{"compound": "Co2NiGe2", "space_group": "R3m", "method": "r2SCAN", "unit cell volume (hexagonal axes) [Å³]": 176.4, "number of formula units Z": 3}
{"compound": "CsRbCa2H6", "space_group": "Fm-3m", "method": "HSE06", "cell volume (40 atoms) [Å³]": 764.7, "volume per atom [Å³]": 19.12}
{"compound": "Tl6AgBa14F46", "space_group": "P-3", "method": "r2SCAN", "unit cell volume [Å³]": 1133, "number of formula units Z": 1}
{"compound": "SnSiS3", "space_group": "C2/m", "method": "rev-vdW-DF2", "cell volume [Å³]": 478.6, "number of atoms in the cell": 20, "volume per atom [Å³]": 23.93}
{"compound": "Al4Se3S", "space_group": "P3m1", "method": "r2SCAN+D4", "unit cell volume [Å³]": 193.9, "number of formula units Z": 1}
{"compound": "Mg4CuGa", "space_group": "I422", "method": "HSE03", "unit cell volume (12 atoms) [Å³]": 233.0, "volume per atom [Å³]": 19.42}
{"compound": "Sn3GeSe8", "space_group": "P-3m1", "method": "MACE-MPA-0+D3(BJ) (machine-learned potential)", "unit-cell volume [Å³]": 297.2, "number of formula units Z": 1}
{"compound": "Bi2Rh", "space_group": "C2/m", "method": "r2SCAN+D3(BJ)-ATM", "volume of the unit cell (6 atoms) [Å³]": 145.5}
{"compound": "AgCuIn2Se2Te2", "space_group": "C2", "method": "r2SCAN+D4+SOC", "conventional cell volume [Å³]": 460.0, "number of formula units Z": 2}
{"compound": "IrPd", "space_group": "P4/mmm", "method": "PET-OMat-S (machine-learned potential)", "cell volume V [Å³]": 29.55, "number of atoms in the cell": 2, "volume per atom [Å³]": 14.78}
{"compound": "double perovskite Sr2IrCuO6", "method": "PBEsol", "remark": "not the ground state", "unit-cell volume [Å³]": 241.6, "number of atoms in the cell": 20}
{"compound": "Ta4Co7Rh", "space_group": "P-1", "method": "SevenNet-0 (machine-learned potential)", "volume of the conventional unit cell (12 atoms) [Å³]": 157.1, "volume per atom [Å³]": 13.09}
{"compound": "chalcopyrite ZnSiAs2", "space_group": "I-42d", "method": "SevenNet-l3i5 (machine-learned potential)", "conventional cell volume [Å³]": 356.6, "number of formula units Z": 4}
{"compound": "hexagonal germanium dioxide", "method": "r2SCAN", "unit cell volume (Z = 3) [Å³]": 122.0}
{"compound": "ScIn2Sb2As", "space_group": "P-6m2", "method": "PBE+D3(BJ)", "conventional cell volume (6 atoms) [Å³]": 198.9}
{"compound": "K2TeCl4Br2", "space_group": "I4/mmm", "method": "OFR2", "cell volume [Å³]": 529.1, "number of formula units Z": 2}
{"compound": "PbCuAgGeS3Se", "space_group": "P1", "method": "PBEsol", "cell volume [Å³]": 175.8, "number of formula units Z": 1}
{"compound": "Ti2ZnB2", "space_group": "I41/amd", "method": "r2SCAN", "volume of the conventional unit cell [Å³]": 221.8, "number of formula units Z": 4, "volume per atom [Å³]": 11.09}
{"compound": "RbCa(CO3)F (rubidium calcium carbonate fluoride)", "space_group": "P-62m", "method": "r2SCAN", "cell volume V (21 atoms) [Å³]": 322.3, "volume per atom [Å³]": 15.35}
{"compound": "BP (boron phosphide)", "space_group": "P63/mmc", "method": "vdW-DF-cx", "unit cell volume (Z = 2) [Å³]": 62.88}
{"compound": "ordered Ge1.5Si1.5N4", "space_group": "R3", "method": "HSE06", "unit-cell volume (hexagonal axes) [Å³]": 433.5, "number of atoms in the cell": 42, "volume per atom [Å³]": 10.32}
{"compound": "Li6Be3Si2Ge", "space_group": "Imm2", "method": "OFR2", "volume of the unit cell [Å³]": 285.8, "number of atoms in the cell": 24}
{"compound": "KBrO3 (potassium bromate)", "space_group": "R3m", "method": "r2SCAN", "cell volume (hexagonal axes, 15 atoms) [Å³]": 254.4, "volume per atom [Å³]": 16.96}
{"compound": "TiGa2Al", "space_group": "I4/mmm", "method": "TM", "cell volume (8 atoms) [Å³]": 120.8}
{"compound": "CdAs4", "space_group": "P21/c", "method": "r2SCAN+rVV10", "unit cell volume [Å³]": 241.1, "number of atoms in the cell": 10}
{"compound": "Ga4Al2PSb5", "space_group": "R3", "method": "PBEsol", "cell volume V (hexagonal axes, 36 atoms) [Å³]": 979.0, "volume per atom [Å³]": 27.20}
{"compound": "L10 NiPt", "space_group": "P4/mmm", "method": "r2SCAN", "unit cell volume [Å³]": 26.24, "number of atoms in the cell": 2}
{"compound": "Li2TeO3", "space_group": "Cc", "method": "PET-OMat-S (machine-learned potential)", "conventional cell volume (24 atoms) [Å³]": 311.0, "volume per atom [Å³]": 12.96}
{"compound": "LiInAuSn", "space_group": "F-43m", "method": "LDA", "cell volume V [Å³]": 310.7, "number of atoms in the cell": 16}
{"compound": "TaMoTe4", "space_group": "Pmn21", "method": "r2SCAN+rVV10", "unit cell volume (12 atoms) [Å³]": 312.5, "volume per atom [Å³]": 26.04}
{"compound": "VCo2Ni3", "space_group": "Cm", "method": "SevenNet-0 (machine-learned potential)", "unit cell volume [Å³]": 131.0, "number of atoms in the cell": 12}
{"compound": "FeSi-type RuGe", "method": "SevenNet-0 (machine-learned potential)", "unit-cell volume (Z = 4) [Å³]": 117.5}